{"compound": "YNiO3", "space_group": "R-3c", "method": "r²SCAN+U", "nearest neighbours (Ni–O) [Å]": 1.93, "nearest neighbours (Y–O) [Å]": 2.23}
{"compound": "NiCo7", "space_group": "Fm-3m, cubic", "method": "r²SCAN", "unscreened plasma energy of free electrons [eV]": 7.05, "lowest plasmon [eV]": 12.18, "plasmonic quality −ε1/ε2 at 633 nm": 0.47, "sunlight absorbed by an opaque piece [%]": 28, "daylight through a 10 nm film [%]": 23, "mean interband ε2 from 800 to 2500 nm": 36}
{"compound": "SrZn11Al", "space_group": "C2/m", "method": "r²SCAN", "states at the Fermi level per eV per atom of its element (Sr 4d)": 0.53, "states at the Fermi level per eV per atom of its element (Zn 3d)": 0.006, "states at the Fermi level per eV per atom of its element (Al 3p)": 0.25}
{"compound": "ikunolite (Bi4S3)", "system": "neutral vacancy on the Bi sublattice (6-fold site), 28-site supercell", "method": "r²SCAN+D3(BJ)", "density of states within about 0.4 eV of the Fermi level [states/eV per atom]": 0.262}
{"compound": "Sn6NiY2", "space_group": "Cmmm, orthorhombic", "method": "r²SCAN", "electrons per atom (filled shells, Y 4d)": 2.2, "band centre from the Fermi level (filled shells, Y 4d) [eV]": -2.21, "electrons per atom (filled shells, Ni 3d)": 8.9, "band centre from the Fermi level (filled shells, Ni 3d) [eV]": -2.09, "electrons per atom (filled shells, Sn 5s)": 1.4, "band centre from the Fermi level (filled shells, Sn 5s) [eV]": -7.42}
{"compound": "CrK3F6", "space_group": "Fm-3m, cubic", "method": "HSE06", "theoretical least direct gap [eV]": 6.06}
{"compound": "Hf4CaS8", "space_group": "R-3m, rhombohedral", "method": "r²SCAN", "field gradient Vzz (Ca) [×10²¹ V/m²]": -0.80, "field gradient's asymmetry (Ca)": 0.00, "quadrupole coupling size (Ca) [MHz]": 0.793, "highest NQR line (Ca) [MHz]": 0.170}
{"compound": "NiRu7", "space_group": "Fm-3m, cubic", "method": "SevenNet-0 (machine-learned potential)", "shear modulus (Hill average) [GPa]": 20.38, "Young's modulus (Hill average) [GPa]": 59.69, "elastic constant C11 [GPa]": 295.4, "elastic constant C12 [GPa]": 268.0, "elastic constant C44 [GPa]": 26.63, "Poisson's ratio (Hill average)": 0.464}